First-principles data

SiTe (Cm) by r2SCAN meta-GGA (remark: signs depend on the cell's orientation) => SHG tensor component d<sub>33</sub> -794 pm/V, SHG tensor component d<sub>13</sub> 613 pm/V, SHG tensor component d<sub>11</sub> 465 pm/V, SHG tensor component d<sub>31</sub> -398 pm/V, SHG tensor component d<sub>12</sub> 43.4 pm/V, SHG tensor component d<sub>32</sub> -1.00 pm/V
Zn<sub>4</sub>SeS<sub>3</sub> (R3m) by r2SCAN meta-GGA (remark: signs depend on the cell's orientation) => SHG tensor component d<sub>33</sub> 14.6 pm/V, SHG tensor component d<sub>22</sub> 10.0 pm/V, SHG tensor component d<sub>31</sub> -6.86 pm/V